DFT results

Calculations on LaZr$_2$Sn in No. 63 with HSE06 yield a volume of 28.0 A^3/atom.